DFT results

At the DFT-r2SCAN level, orthorhombic Zr₃CoN [#63] shows a N NQCC (absolute value) of 0.245 MHz and a highest nuclear quadrupole resonance frequency of nitrogen of 0.196 MHz.
At the DFT-r2SCAN level, tetragonal ScTaGe [#139] shows a Ta NQCC (absolute value) of 736 MHz, a highest nuclear quadrupole resonance frequency of tantalum of 150 MHz, a principal EFG component V_zz at the Ge site of -2.06 ×10²¹ V/m², an EFG asymmetry (Ge) of 0.00, a Ge NQCC (absolute value) of 9.75 MHz and a highest nuclear quadrupole resonance frequency of germanium of 1.63 MHz.
According to DFT-r2SCAN, tetragonal Pd₂TiIn [#123] has a Ti NQCC (absolute value) of 9.09 MHz, a highest nuclear quadrupole resonance frequency of titanium of 1.95 MHz, a principal EFG component V_zz at the In site of -14.2 ×10²¹ V/m², an EFG asymmetry (In) of 0.00, an In NQCC (absolute value) of 264 MHz and a highest nuclear quadrupole resonance frequency of indium of 44.0 MHz.
According to r²SCAN+rVV10, KPbLaBr6 [P-31c] has a Br NQCC (absolute value) of 71.8 MHz and a highest nuclear quadrupole resonance frequency of bromine of 39.6 MHz.
According to r²SCAN+rVV10, LiAgCu2Br4 [I-42m] has a Br NQCC (absolute value) of 67.8 MHz and a highest nuclear quadrupole resonance frequency of bromine of 35.7 MHz.
At the DFT-r2SCAN level, orthorhombic magnesium rubidium phosphate [#33] shows a Mg NQCC (absolute value) of 1.79 MHz, a highest nuclear quadrupole resonance frequency of magnesium of 0.514 MHz, a principal EFG component V_zz at the P site of 0.20 ×10²¹ V/m² and an EFG asymmetry (P) of 0.96.
According to DFT-r2SCAN, CuMgF6 [P312] has a Mg NQCC (absolute value) of 4.16 MHz, a highest nuclear quadrupole resonance frequency of magnesium of 1.25 MHz, a principal EFG component V_zz at the F site of 27.4 ×10²¹ V/m² and an EFG asymmetry (F) of 0.13.
According to r²SCAN+rVV10, orthorhombic titanium nitride fluoride [#59] has a N NQCC (absolute value) of 0.200 MHz, a highest nuclear quadrupole resonance frequency of nitrogen of 0.156 MHz, a principal EFG component V_zz at the F site of -3.99 ×10²¹ V/m² and an EFG asymmetry (F) of 0.93.